[PBEsol] Ba₂Te₂SeS [P1], +2.4% biaxial strain parallel to (001): lowest optical phonon at the zone centre (negative if imaginary) = 32.21 cm⁻¹
[HSE06] CdZn₄Se₄Te [Imm2]: lowest optical phonon at the zone centre (negative if imaginary) = 38.11 cm⁻¹
[PBEsol] Sc₂Rh₄CdAl [P4/mmm]: lowest optical phonon at the zone centre (negative if imaginary) = 105.8 cm⁻¹
[HSE06] WO₂ [Fm3̄m]: lowest optical phonon at the zone centre (negative if imaginary) = -449.5 cm⁻¹
[r2SCAN+rVV10] rock-salt PbSe [Fm-3m], +2.25% shear strain between [110] and [001]: lowest optical phonon at the zone centre (negative if imaginary) = 37.56 cm⁻¹
[PBEsol] Pb₂MgSnSe₄ [P2/m]: lowest optical phonon at the zone centre (negative if imaginary) = 38.12 cm⁻¹
[PET-OMat-S+D3(BJ) (machine-learned potential)] Sn₂PtS₄Se₂ [C2/m], -0.5% biaxial strain parallel to (100): lowest optical phonon at the zone centre (negative if imaginary) = 55.43 cm⁻¹
[SevenNet-l3i5 (machine-learned potential)] WGa12 [Im-3]: lowest optical phonon at the zone centre (negative if imaginary) = 44.18 cm⁻¹
[HSE06+D3(BJ)] SnS2 [R-3m], +4.5% uniaxial strain along [1-100]: lowest optical phonon at the zone centre (negative if imaginary) = 27.72 cm⁻¹
[PBEsol] ZrNb2Si2C5 [R3m]: lowest optical phonon at the zone centre (negative if imaginary) = 35.97 cm⁻¹
[r2SCAN+D3(BJ)] PbZnTe₂ [R3m], -2% biaxial strain parallel to (0001): lowest optical phonon at the zone centre (negative if imaginary) = 24.10 cm⁻¹
[MACE-MPA-0 (machine-learned potential)] CaRhCoP2 [I-4m2], +1.5% shear strain between [110] and [001]: lowest optical phonon at the zone centre (negative if imaginary) = 115.1 cm⁻¹
[HSE06+D3(BJ)] rhombohedral Bi₂Se₃ [R3̄m], [112̄0] axis strained uniaxially by +2.4%: lowest optical phonon at the zone centre (negative if imaginary) = 43.22 cm⁻¹
[CAM-B3LYP] LaVO4 [I41/a]: lowest optical phonon at the zone centre (negative if imaginary) = 109.9 cm⁻¹
[PBEsol] Ac₂Lu₂Te₅S [Cm], -0.8% biaxial strain parallel to (010): lowest optical phonon at the zone centre (negative if imaginary) = 39.12 cm⁻¹
[rVV10] SnSeS₄ [P2/m], P = 4 GPa: lowest optical phonon at the zone centre (negative if imaginary) = 47.83 cm⁻¹
[MACE-MPA-0 (machine-learned potential)] LiAgB₂Se₄ [I4̄], in the unit cell of LiAgB₂S₄: lowest optical phonon at the zone centre (negative if imaginary) = 51.29 cm⁻¹
[HSE06] Ca₂SrCl₆ [P6̄2m], in the unit cell of Ca₂SrBr₆: lowest optical phonon at the zone centre (negative if imaginary) = -113.2 cm⁻¹
[PBEsol] AgCr₄NiS₈ [F4̄3m], in the unit cell of AgCr₄NiSe₈ (remark: doubtful): lowest optical phonon at the zone centre (negative if imaginary) = 80.91 cm⁻¹
[PBEsol] Cd₂Al₂O₅ [Ima2]: lowest optical phonon at the zone centre (negative if imaginary) = -103.8 cm⁻¹
[PET-OMat-S+D3(BJ) (machine-learned potential)] Ba2AgP [R-3m]: lowest optical phonon at the zone centre (negative if imaginary) = 56.39 cm⁻¹, mean lattice thermal conductivity at 300 K = 0.983 W/(m K), lattice thermal conductivity across the c axis at 300 K = 1.053 W/(m K), lattice thermal conductivity along the c axis at 300 K = 0.843 W/(m K), mean lattice thermal conductivity at 300 K with a single isotope of each element = 0.985 W/(m K)
[SevenNet-l3i5 (machine-learned potential)] BaAgAuF₆ [C2], +4.5% shear, axes [001] and [010]: lowest optical phonon at the zone centre (negative if imaginary) = 46.44 cm⁻¹
[r2SCAN] Ti5In [P-62m], +1% biaxial strain in the (0001) plane: lowest optical phonon at the zone centre (negative if imaginary) = 122.1 cm⁻¹
[PBEsol] lime (CaO), +2% biaxial strain parallel to (110): lowest optical phonon at the zone centre (negative if imaginary) = 227.3 cm⁻¹